Calculated properties

At the MACE-MPA-0 (machine-learned potential) level, rhombohedral Cs6OCl4 (R-3c) shows a cell volume (hexagonal axes, Z = 6) of 2692 Å³.
At the r²SCAN level, Zn3S2Te (I-4m2) shows a cell volume of 267.9 Å³ and a number of formula units Z of 2.
At the MACE-MPA-0 (machine-learned potential) level, tetragonal CsNaMg2As2 (P4mm) shows a cell volume of 182.7 Å³ and a number of formula units Z of 1.
At the GGA-PBEsol level, tetragonal Hf2FePtSb2 (I-42d) shows a cell volume of 468.8 Å³ and a number of formula units Z of 4.
At the r²SCAN level, tetragonal CsSc3ReRuSn (I4/mmm) shows a cell volume (Z = 4) of 725.8 Å³ and a volume per atom of 25.92 Å³.
At the GGA-PBEsol level, tetragonal Mn2Fe5Co (P4mm) shows a cell volume (8 atoms) of 86.43 Å³ and a volume per atom of 10.80 Å³.
At the r²SCAN level, trigonal Co4PtP (P3m1) shows a cell volume of 70.08 Å³ and a number of formula units Z of 1.
At the GGA-PBEsol level, cubic Y4PS3 (Pm-3m) shows a cell volume of 165.9 Å³ and a number of formula units Z of 1.
At the DFT-LDA level, cubic LaCl3 (Fm-3m) shows a cell volume of 335.3 Å³ and a number of formula units Z of 4.
At the HSE level, orthorhombic Ti2Cr2CN (Imma) shows a cell volume of 248.3 Å³ and a number of formula units Z of 4.
According to GGA-PBEsol, trigonal ScIn2Ga3N6 (P31m) has a cell volume of 158.2 Å³ and a number of atoms in the cell of 12.
At the rev-vdW-DF2 level, Cd4SSe3 (P4/mmm) shows a cell volume of 180.0 Å³ and a number of formula units Z of 1.
According to SevenNet-l3i5 (machine-learned potential), rhombohedral Y6BiO12 (R-3) has a cell volume (hexagonal axes) of 823.6 Å³, a number of formula units Z of 3 and a volume per atom of 14.45 Å³.
At the PET-OMAD-S (machine-learned potential) level, trigonal Ga3P2As (P3m1) shows a cell volume of 125.6 Å³ and a number of atoms in the cell of 6.
At the GGA-PBEsol level, GeSb2SeTe3 (Imm2) shows a cell volume of 420.3 Å³ and a number of atoms in the cell of 14.
At the GGA-PBE level, cubic Rb2NaFeF6 (Fm-3m) shows a cell volume of 639.2 Å³, a number of formula units Z of 4 and a volume per atom of 15.98 Å³.
According to r²SCAN, Mg2Ag5Sn (I4/mmm) has a cell volume of 295.2 Å³ and a number of formula units Z of 2.
According to vdW-DF3-opt1, trigonal K2CuCoH6 (P-3m1) has a cell volume of 119.9 Å³, a number of atoms in the cell of 10 and a volume per atom of 11.99 Å³.
According to r²SCAN, rhombohedral Pa2O4F (R-3m) has a cell volume (hexagonal axes) of 295.9 Å³ and a number of atoms in the cell of 21.
According to r²SCAN, body-centered cubic Nb has a cell volume (2 atoms) of 36.09 Å³.
At the GFN1-xTB (tight binding) level, tetragonal SiGeC2 (P-4m2) shows a cell volume of 47.08 Å³, a number of atoms in the cell of 4 and a volume per atom of 11.77 Å³.
At the GGA-PBEsol level, Nb4AuGaC2 (P-6m2) shows a cell volume (8 atoms) of 115.3 Å³.
At the r2SCAN+rVV10 level, CaHPO4·2H2O (Cc) shows a cell volume (Z = 4) of 475.3 Å³.
At the HSE03+SOC level, tetragonal AgZn3 (I4/mmm) shows a cell volume (Z = 2) of 123.6 Å³ and a volume per atom of 15.45 Å³.
According to HSE, tetragonal Sr2CuO2Br2 (I4/mmm) has a cell volume (Z = 2) of 298.8 Å³.
According to MACE-MPA-0 (machine-learned potential), monoclinic Ni3Ge4 (C2/m) has a cell volume (Z = 2) of 203.6 Å³ and a volume per atom of 14.54 Å³.
At the r²SCAN level, Ru2Pt (I4/mmm) shows a cell volume (Z = 2) of 84.66 Å³.
According to r²SCAN, triclinic Ag6CdHg2Sn3S6Se6 (P1) has a cell volume of 632.3 Å³ and a number of atoms in the cell of 24.
According to GGA-PBE, tetragonal Al2Ir (P4/mmm) has a cell volume of 51.75 Å³ and a number of formula units Z of 1.
At the MS-B86bl level, rhombohedral Ca2Pd3In (R-3m) shows a cell volume (hexagonal axes) of 369.2 Å³, a number of atoms in the cell of 18 and a volume per atom of 20.51 Å³.
At the GGA-PBEsol level, CaZn2S3 (C2/m) shows a cell volume of 430.4 Å³, a number of atoms in the cell of 24 and a volume per atom of 17.93 Å³.
At the r²SCAN level, triclinic Ta2Ru3 (P-1) shows a cell volume of 153.4 Å³ and a number of formula units Z of 2.